crystal & space group & method & result \\
\hline
rhombohedral GaGeSe & R$\bar{3}$m, rhombohedral & r2SCAN+rVV10 & effective mass of holes in the a–b plane 1.1 m_0; hole effective mass along c 0.10 m_0 \\
orthorhombic perovskite yttrium orthoscandate & - & DFT (r2SCAN) & hole effective mass along the b axis 0.62 m_0; hole effective mass along c 4.0 m_0; hole effective mass along the a axis 4.5 m_0 \\
Mg14NiVO16 & P4/mmm & r2SCAN+U & hole effective mass along c 29 m_0 \\
K8Sb2Te & Immm & r2SCAN+rVV10 & hole effective mass along the a axis 1.5 m_0; hole effective mass along c 7.0 m_0; hole effective mass along the b axis 7.5 m_0 \\
C19H15OP & P-1 & r2SCAN+rVV10 & valence-band hole effective mass at an angle of 14° to the reciprocal axis a* 12 m_0; effective mass of holes at an angle of 13° to [011] 24 m_0 \\
monoclinic C$_{12}$H$_{10}$B$_{2}$N$_{2}$O$_{2}$ & P2$_{1}$/c, monoclinic & r2SCAN+rVV10 & hole effective mass along the b axis 1.1 m_0; valence-band hole effective mass at an angle of 7° to the reciprocal axis a* 2.9 m_0 \\
triclinic LaVN$_{3}$ & P1, triclinic & DFT (r2SCAN) & hole effective mass at 6° from the b axis 2.0 m_0; effective mass of holes at an angle of 14° to [101] 3.4 m_0; valence-band hole effective mass at an angle of 19° to the reciprocal axis a* 5.2 m_0 \\
monoclinic NaCu$_{2}$AuCl$_{8}$ & P2/m, monoclinic & r2SCAN+rVV10 & hole effective mass m$_{h}$* at 24° from [100] 8.5 m_0; hole effective mass along the b axis 9.2 m_0; effective mass of holes at an angle of 16° to [101] 22 m_0 \\
LiInSiF6 & P312 & DFT (r2SCAN) & effective mass of holes in the a–b plane 1.9 m_0; hole effective mass along c 1.2 m_0 \\
NaMn2VF8 & Cmmm & r2SCAN+U & hole effective mass along the a axis 35 m_0 \\
orthorhombic Ca$_{2}$SiO$_{3}$(OH)$_{2}$ & Pbca, orthorhombic & DFT (r2SCAN) & hole effective mass along the b axis 3.7 m_0; hole effective mass along the a axis 8.5 m_0; hole effective mass along c 21 m_0 \\
Ga2AlSb3 & I-4m2 & r2SCAN+rVV10 & effective mass of holes in the a–b plane 0.31 m_0; hole effective mass along c 0.32 m_0 \\
tetragonal RbLiMnI$_{4}$ & I$\bar{4}$, tetragonal & r2SCAN+U+rVV10 & effective mass of holes in the a–b plane 19 m_0; hole effective mass along c 11 m_0 \\
monoclinic Na$_{2}$Te$_{2}$O$_{5}$ (sodium ditellurite) & C2/c, monoclinic & DFT (r2SCAN) & hole effective mass along c 0.93 m_0; hole effective mass along the b axis 0.98 m_0 \\
monoclinic Rb$_{4}$AuI$_{2}$Br & P2/m, monoclinic & r2SCAN+rVV10 & hole effective mass along the b axis 2.6 m_0; valence-band hole effective mass at an angle of 2° to c 7.8 m_0; valence-band hole effective mass at an angle of 2° to the reciprocal axis a* 30 m_0 \\
triclinic C$_{6}$H$_{5}$Cl$_{3}$Se & P$\bar{1}$, triclinic & r2SCAN+rVV10 & hole effective mass along the a axis 1.3 m_0; hole effective mass along the b axis 27 m_0 \\
CaSbO2Cl & Cmcm & DFT (r2SCAN) & hole effective mass along the a axis 0.80 m_0; hole effective mass along c 5.3 m_0 \\
monoclinic Fe$_{9}$Al$_{15}$O$_{32}$ & C2, monoclinic & r2SCAN+U & hole effective mass along the b axis 18 m_0 \\
hexagonal BaYbSi$_{4}$N$_{7}$ & P6$_{3}$mc, hexagonal & DFT (r2SCAN) & effective mass of holes in the a–b plane 8.6 m_0; hole effective mass along c 0.82 m_0 \\
triclinic C$_{9}$H$_{11}$CuNO$_{3}$ & P$\bar{1}$, triclinic & r2SCAN+rVV10 & effective mass of holes at an angle of 10° to [101] 46 m_0 \\
Na2MnTiF8 & Cmmm & r2SCAN+U & hole effective mass along c 1.5 m_0; hole effective mass along the a axis 2.5 m_0 \\
orthorhombic terbium orthochromite & - & r2SCAN+U & hole effective mass along the a axis 3.3 m_0; hole effective mass along c 3.9 m_0; hole effective mass along the b axis 4.1 m_0 \\
triclinic C$_{6}$H$_{15}$BaO$_{13}$P$_{3}$ & P$\bar{1}$, triclinic & r2SCAN+rVV10 & hole effective mass along the a axis 1.0 m_0 \\
C14H20O2 & P21/c & r2SCAN+rVV10 & hole effective mass along the a axis 0.94 m_0 \\
triclinic C$_{16}$H$_{17}$ClN$_{4}$OS & P$\bar{1}$, triclinic & r2SCAN+rVV10 & hole effective mass along the a axis 4.0 m_0 \\
monoclinic NiAl$_{2}$O$_{4}$ (nickel(II) aluminate) & Cm, monoclinic & r2SCAN+U & hole effective mass along the b axis 10 m_0 \\
K3AlSb2 & Ibam & r2SCAN+rVV10 & hole effective mass along c 0.61 m_0; hole effective mass along the a axis 2.1 m_0; hole effective mass along the b axis 15 m_0 \\
C4H7O2N & P21 & r2SCAN+rVV10 & valence-band hole effective mass at an angle of 8° to c 3.5 m_0; valence-band hole effective mass at an angle of 8° to the reciprocal axis a* 8.4 m_0; hole effective mass along the b axis 17 m_0 \\
tetragonal Bi$_{2}$CmO$_{4}$Cl & P4/mmm, tetragonal & DFT (r2SCAN) & effective mass of holes in the a–b plane 1.4 m_0 \\
thortveitite-type cadmium diarsenate & - & DFT (r2SCAN) & hole effective mass along the b axis 1.0 m_0; effective mass of holes at an angle of 19° to [101] 1.4 m_0; effective mass of holes at an angle of 2° to [10$\bar{1}$] 8.9 m_0 \\
monoclinic LiInP$_{2}$O$_{7}$ (lithium indium pyrophosphate) & P2$_{1}$, monoclinic & DFT (r2SCAN) & valence-band hole effective mass at an angle of 9° to the reciprocal axis a* 7.0 m_0; valence-band hole effective mass at an angle of 9° to c 11 m_0; hole effective mass along the b axis 27 m_0 \\
monoclinic AuCr$_{3}$O$_{8}$ & C2/m, monoclinic & r2SCAN+U & effective mass of holes at an angle of 9° to [101] 1.7 m_0; effective mass of holes at an angle of 14° to [10$\bar{1}$] 3.4 m_0; hole effective mass along the b axis 4.5 m_0 \\